Computed values

With r2SCAN+rVV10, we obtain for CuSc2AsS2 (R3m) an enthalpy of formation of -1.53 eV per atom.
Calculations on La₂InGe₂ (Pbam) with r2SCAN yield an enthalpy of formation of -0.85 eV per atom.
Calculations on KAgSe (P4/nmm) with r2SCAN+rVV10 yield an enthalpy of formation of -0.80 eV per atom.
Calculations on UNb₂O₇ (Cmcm) with r2SCAN+U yield an enthalpy of formation of -3.21 eV per atom.
Calculations on Cd3SnPbSe5 (R3m) with PBEsol yield an enthalpy of formation of -0.48 eV per atom.
With r2SCAN, we obtain for SrAgAl₃ (Cmcm) an enthalpy of formation of -0.30 eV per atom.
With HSEsol, we obtain for Tl₃CuNb₂Se₁₂ (P2₁/c) an enthalpy of formation of -0.53 eV per atom.
With r2SCAN+rVV10, we obtain for ordered Cs₀.₆Na₀.₄Cl (Immm) an enthalpy of formation of -2.24 eV per atom.
Calculations on Zr₂PtSi₂ (Immm) with AM05 yield an enthalpy of formation of -1.14 eV per atom.
With r2SCAN, we obtain for CdHg2S2Se (Cmc21) an enthalpy of formation of -0.42 eV per atom.
Calculations on SrSc₂Se₄ (P2/m) with r2SCAN+rVV10 yield an enthalpy of formation of -2.08 eV per atom.
With MACE-MPA-0 (machine-learned potential), we obtain for VTaMnGe (F4̄3m) an enthalpy of formation of 0.05 eV per atom.
With r2SCAN, we obtain for Nb₂In₁₁S₄ (P3̄m1) an enthalpy of formation of -0.46 eV per atom.
With PBEsol, we obtain for In2MnHfTiS6 (C2) an enthalpy of formation of -0.97 eV per atom.
In the lab, ScF3 (Pm-3m) shows a formation enthalpy of -389.4 kcal/mol, or -4.222 eV/atom (298 K). Calculations on ScF₃ (P6₃/mmc) with HSE06 (remark: doubtful: it includes the strain energy of another functional's geometry) yield an enthalpy of formation of -3.89 eV per atom.
With r2SCAN, we obtain for CsPuNbO₆ (Imma) an enthalpy of formation of -2.68 eV per atom.
Calculations on PtNiTe4 (P2/m) with vdW-DF-cx yield an enthalpy of formation of -0.31 eV per atom.
Calculations on Pb₃HgTe₄ (Cmmm) with LDA (remark: doubtful: it includes the strain energy of another functional's geometry) yield an enthalpy of formation of -0.26 eV per atom.
With OFR2, we obtain for CdHg₃STe₃ (Amm2) an enthalpy of formation of -0.25 eV per atom.
With r2SCAN, we obtain for Y₅Au₂Sb (I4/mcm) an enthalpy of formation of -0.87 eV per atom.
With r2SCAN+rVV10, we obtain for TaSbO₅ (Cc) (no spin) an enthalpy of formation of -2.33 eV per atom.
With r2SCAN+rVV10, we obtain for NaHf₂Te₄ (P2/m) an enthalpy of formation of -1.01 eV per atom.
With PET-OMat-S (machine-learned potential), we obtain for BaSr₃Cd₄In₄ (Pm) an enthalpy of formation of -0.42 eV per atom.
With PBEsol, we obtain for WGaF₆ (F4̄3m) an enthalpy of formation of -2.22 eV per atom.